1. CoCuTi4 (space group P4/mmm, no. 123): r2SCAN + spin-orbit coupling orbital moments (spins along c, Co) 0.034 μB
2. AlCu2MnTe4 (space group I-42m, no. 121): r2SCAN + spin-orbit coupling orbital moments (spins along c, Cu) -0.003 μB, orbital moments (spins along a, Cu) -0.008 μB
3. BCo3FeY (space group P6/mmm, no. 191): r2SCAN + spin-orbit coupling orbital moments (spins along c, Co) 0.070 μB, orbital moments (spins along a, Co) 0.064 μB
4. CoMo4Nb5 (space group P4/mmm, no. 123): r2SCAN + spin-orbit coupling orbital moments (spins along c, Co) 0.066 μB, orbital moments (spins along a, Co) 0.065 μB